{"formula": "TlBr (100) [Pm-3m] on Al2O3 (100) [C2/m]", "xc": "r²SCAN+rVV10", "work of separation [J/m²]": 0.295, "shortest distance across [Å]": 3.25, "interface dipole [eV]": 0.0991}
{"formula": "Fm-3m NbN(100) on Fm-3m VN(100)", "xc": "r²SCAN+rVV10", "work of separation [J/m²]": 1.85, "shortest distance across [Å]": 2.11, "contact potential [eV]": -0.80}
{"formula": "Au (110) [Fm-3m] on CaGa2As2 (11-20) [R-3m]", "xc": "r²SCAN+rVV10", "remark": "this method failed a lab check: work of separation", "work of separation [J/m²]": 1.66}
{"formula": "CdZnTe2 (001) [P-4m2] [zincblende (100)] on ZnRh2O4 (100) [Fd-3m]", "xc": "r²SCAN+rVV10", "work of separation [J/m²]": 1.78, "shortest distance across [Å]": 1.88, "interface dipole [eV]": -0.882}
{"formula": "P-6m2 ZrTe(11-20) on P42/mnm MgF2(110)", "xc": "r²SCAN+rVV10", "remark": "this method failed a lab check: work of separation", "work of separation [J/m²]": 0.944}
{"formula": "Imm2 Cu2SnTe3(010) on Fm-3m VN(100)", "xc": "r²SCAN+rVV10", "work of separation [J/m²]": 0.53, "shortest distance across [Å]": 2.91, "contact potential [eV]": 0.79}
{"formula": "F-43m InP(110) on Fdd2 Ba3P4(110)", "xc": "r²SCAN+rVV10", "work of separation [J/m²]": 0.701, "shortest distance across [Å]": 2.56, "interface dipole [eV]": 1.45}
{"formula": "HfMo2 (110) [Fd-3m] on Bi2Al4O9 (001) [Pbam]", "xc": "r²SCAN+rVV10", "remark": "this method failed a lab check: work of separation", "work of separation [J/m²]": 2.71}